DFT (PBEsol) run on Sc2Pd2Pb (space group P4/mbm) finished: volume of the unit cell = 190.0 Å³, number of atoms in the cell = 10
r2SCAN meta-GGA run on Cs3AsS4 (space group I-43m) finished: volume of the unit cell (Z = 2) = 590.2 Å³
TPSS run on francium potassium bromide FrKBr2 (space group R-3m) finished: conventional cell volume (hexagonal axes, Z = 3) = 550.3 Å³
DFT (PBEsol) run on Fe5Co2 (space group C2/m) finished: volume of the conventional unit cell (Z = 2) = 153.8 Å³
MACE-MPA-0 (machine-learned potential) run on scandium aluminum nitride Sc2AlN3 (space group P-3m1) finished: unit cell volume (6 atoms) = 63.04 Å³, volume per atom = 10.51 Å³
DFT (PBE) run on MgCd5O6 (space group Cm) finished: unit cell volume (24 atoms) = 383.8 Å³, volume per atom = 15.99 Å³
EAM (force field) run on Zr3Fe2Cu intermetallic (space group Cmmm) finished: unit cell volume (12 atoms) = 189.8 Å³
HSE06 hybrid DFT run on ordered Ga0.25Al0.75P0.75As0.25 (space group R3m) finished: volume of the unit cell (hexagonal axes) = 505.9 Å³, number of atoms in the cell = 24
PET-OMat-S (machine-learned potential) run on α-Ta2C (space group P-3m1) finished: conventional cell volume (3 atoms) = 41.80 Å³
HSE12s run on platinum iridium germanide Pt3IrGe4 (space group C2/m) finished: unit cell volume = 261.4 Å³, number of formula units Z = 2
PET-MAD-S 1.6 (machine-learned potential) run on yttrium gallium nitride YGaN2 (space group P-4m2) finished: cell volume V = 58.22 Å³, number of formula units Z = 1
PBEsol+D3(BJ) run on Cs3RbBr2I2 (space group R-3m) finished: unit cell volume (hexagonal axes) = 1109 Å³, number of atoms in the cell = 24